Calculated properties

| Compound | Symmetry | Theory | Result |
|---|---|---|---|
| scandium(II) oxide | P6_3/mmc | PBEsol | density 4.68 g/cm3; decomposition energy ΔEd (compound minus competing phases) -6 meV atom⁻¹; total density of states (TDOS) at EF 0.21 per eV per atom |
| Au3Ga3Y | P2_1/m | r²SCAN | elastic stiffness C46 6.9 GPa |
| Al2Au2Sc | I4/mmm | r²SCAN | L* value 79; CIE a* -1; b* -2; chroma C* 2 |
| GdNb2N4 | Cmcm | r²SCAN | μ_0M_s 0.97 T; spin polarization P at the Fermi energy -20 % |